Computed values

crystal	space group	theory	cell volume V (Z = 4) [Å³]
Mn₂FeGe	Ama2, orthorhombic	PET-OMat-S (machine-learned potential)	193.5